crystal & space group & case & method & remark & result \\
\hline
Ba$_{6}$N$_{6}$ORu$_{2}$ & No. 148 & - & DFT (r2SCAN) & - & B/G 2.02; longitudinal speed of sound 4.07 km s⁻¹; transverse elastic wave velocity v$_{t}$ 2.22 km s⁻¹; average sound speed v$_{avg}$ 2.48 km s⁻¹; Debye temperature θ$_{D}$ 265 K; minimum lattice contribution to the thermal conductivity 0.61 W m-1 K-1 \\
IrPtSn$_{4}$ & No. 123 & biaxially strained by +1.6% in the (001) plane & DFT (r2SCAN) & - & lowest Γ-point phonon frequency excluding acoustic modes (imaginary reported as negative) 82.91 cm-1 \\
CdPbS$_{4}$Sn$_{2}$ & No. 12 & - & DFT-LDA & doubtful: the gap is so narrow that the bands may be inverted & harmonic mean of the directional hole effective masses 0.199 mₑ \\
Ag2RhBr6 & P-31m & - & r²SCAN+rVV10 & - & number of 4d electrons per silver atom in filled states 9.8; centroid of the occupied Ag 4d PDOS (E$_{F}$ = 0) -2.72 eV; number of 4d electrons per rhodium atom in filled states 7.8; centroid of the occupied Rh 4d PDOS (E$_{F}$ = 0) -2.54 eV; number of 4p electrons per bromine atom in filled states 5.3; centroid of the occupied Br 4p PDOS (E$_{F}$ = 0) -2.76 eV \\
amorphous Si83Zr12La5 oxide & - & - & r²SCAN with HSE06's shift & a learned potential made the glass & theoretical Tauc bandgap E$_{g}$ 5.972 eV; optical constant n at 633 nm 1.566 \\
AlBa$_{2}$Sb$_{2}$ & No. 72 & - & r²SCAN+rVV10 & - & formation energy from the elements -0.95 eV per atom \\
Cu$_{5}$NiZn$_{6}$ & No. 65 & - & DFT (r2SCAN) & - & lightness in the CIE L*a*b* color space 87; CIE a* -7; yellowness (b*) 29; CIELAB chroma C* 30 \\
GdO$_{6}$RbTi$_{2}$ & No. 36 & - & a learned potential, harmonic, on a structure that the potential relaxed and DFT didn't & - & lowest zone-center optical phonon frequency (MLIP, imaginary shown as negative) 84 cm-1; ω$_{max}$(Γ) (MLIP, no LO-TO splitting) 827 cm-1; lowest cell-doubling zone-boundary phonon frequency (MLIP, imaginary modes shown as negative) 66 cm-1; imaginary soft-mode frequency from an ML potential (most negative value, 0 if none) 0 cm-1; upper limit of the phonon spectrum predicted by an ML potential 864 cm-1; mean phonon frequency ⟨ω⟩ (MLIP) 341 cm-1 \\